Computed values

calcium magnesium nitride [P-3m1] (start: r²SCAN, carriers: holes) was studied in G0W0 from r2SCAN, where its hole mass by G0W0, in the lightest direction equals 0.55 mₑ, its hole mass by G0W0, in the heaviest direction equals 2.47 mₑ, its assured density-of-states mass of the holes by G0W0 equals 1.81 mₑ, its complexity factor of the holes by G0W0 equals 2.0 and its assured complexity factor of the holes by G0W0 equals 2.0.